DFT results

Task: estimate the r²SCAN+rVV10 result for rhombohedral CaGa2As2O7 [No. 155].
Answer: magnetic moment per formula unit 0.00 μB

Task: estimate the DFT-LDA result for trigonal YMn2O6 [No. 162].
Answer: magnetic moment per formula unit 5.00 μB

Task: estimate the DFT (PBEsol) result for tetragonal MnInAl2 [No. 139] (remark: other calculations of this phase find no net moment).
Answer: net moment per formula unit 1.92 μB

Q: What does r2SCAN meta-GGA give for orthorhombic SmIrSi [No. 62] (remark: 4f moments left out)?
A: The magnetic moment per formula unit is 0.00 μB.

Task: estimate the r2SCAN meta-GGA result for Y2Mn5B4 [Fmmm].
Answer: total magnetic moment 10.2 μB/formula unit

Q: What does DFT (PBEsol) give for LaMnZn2 [P4/mmm] (remark: another spin order may be lower)?
A: The total magnetic moment per formula unit is 3.27 μB.

Q: What does r2SCAN meta-GGA give for Na6Fe2O5 [Cm]?
A: The magnetic moment per formula unit is 0.00 μB.

Q: What does optB88-vdW give for orthorhombic NbV2Pb6 [No. 21] (remark: another spin order may be lower)?
A: The total spin moment per formula unit is 3.82 μB.

Q: What does PBEsol+SOC give for trigonal TiVNb2S8 [No. 164] (remark: another spin order may be lower)?
A: The total magnetic moment per formula unit is 0.98 μB.

Q: What does r²SCAN+rVV10 give for cubic HgGe20Sb3I3 [No. 223]?
A: The magnetic moment is 0.00 μB/formula unit.

Task: estimate the r2SCAN meta-GGA result for tetragonal HfCo2Au [No. 123].
Answer: net moment per formula unit 0.90 μB

Task: estimate the r2SCAN meta-GGA result for trigonal Zr2(CN2)N2 [No. 164].
Answer: total spin moment per formula unit 0.00 μB

Task: estimate the r2SCAN meta-GGA result for tetragonal YFeSb2 [No. 129].
Answer: total spin moment 3.09 μB per formula unit

Task: estimate the r2SCAN meta-GGA result for Zr3NbC4 [R-3m].
Answer: total magnetic moment 0.00 μB per formula unit

Q: What does HSE06 hybrid DFT give for monoclinic Na2AsS3 [No. 14]?
A: The magnetic moment is 0.00 μB per formula unit.

Q: What does r²SCAN+rVV10 give for monoclinic Sr2MgTeO6 [No. 12]?
A: The total spin moment is 0.00 μB per formula unit.